Q: What does DFT-r2SCAN give for Al3LaNi (I4mm)?
A: The reflectance (450 nm) is 53 %, the reflectance (550 nm) is 51 %, the reflectance (633 nm) is 55 % and the reflectance (650 nm) is 55 %.

Q: What does DFT-r2SCAN give for Mn2NiGe (F-43m)?
A: The reflectance (450 nm) is 49 %, the reflectance (550 nm) is 45 %, the reflectance (633 nm) is 44 % and the reflectance (650 nm) is 44 %.

Task: estimate the DFT-r2SCAN result for La2Ni3Zn2 (C2/m).
Answer: reflectance (450 nm) 51 %, reflectance (550 nm) 53 %, reflectance (633 nm) 53 % and reflectance (650 nm) 53 %

Task: estimate the DFT-r2SCAN result for Co4SnU (F-43m).
Answer: reflectance (450 nm) 54 %, reflectance (550 nm) 56 %, reflectance (633 nm) 62 % and reflectance (650 nm) 63 %

Q: What does DFT-r2SCAN give for As4Ni4Sc3 (Immm)?
A: The reflectance (450 nm) is 45 %, the reflectance (550 nm) is 46 %, the reflectance (633 nm) is 52 % and the reflectance (650 nm) is 52 %.

Q: What does DFT-r2SCAN give for La2RhSn8 (P4/mmm)?
A: The reflectance (450 nm) is 63 %, the reflectance (550 nm) is 67 %, the reflectance (633 nm) is 67 % and the reflectance (650 nm) is 67 %.

Q: What does DFT-r2SCAN give for Ga3MgSc (Cmcm)?
A: The reflectance (450 nm) is 63 %, the reflectance (550 nm) is 58 %, the reflectance (633 nm) is 62 % and the reflectance (650 nm) is 63 %.

Q: What does DFT-r2SCAN give for AgMg3Zn8 (P3m1)?
A: The reflectance (450 nm) is 78 %, the reflectance (550 nm) is 76 %, the reflectance (633 nm) is 76 % and the reflectance (650 nm) is 75 %.

Task: estimate the DFT-r2SCAN result for Mg8RhPd2 (C2/m).
Answer: reflectance (450 nm) 65 %, reflectance (550 nm) 62 %, reflectance (633 nm) 73 % and reflectance (650 nm) 74 %

Task: estimate the DFT-r2SCAN result for Ta3In (P4/mmm).
Answer: reflectance (450 nm) 52 %, reflectance (550 nm) 49 %, reflectance (633 nm) 54 % and reflectance (650 nm) 55 %

Q: What does DFT-r2SCAN give for NiSnY (Pnma)?
A: The reflectance (450 nm) is 43 %, the reflectance (550 nm) is 42 %, the reflectance (633 nm) is 48 % and the reflectance (650 nm) is 49 %.

Task: estimate the DFT-r2SCAN result for Sc2MgPt2 (P4/mbm).
Answer: reflectance (450 nm) 47 %, reflectance (550 nm) 50 %, reflectance (633 nm) 61 % and reflectance (650 nm) 62 %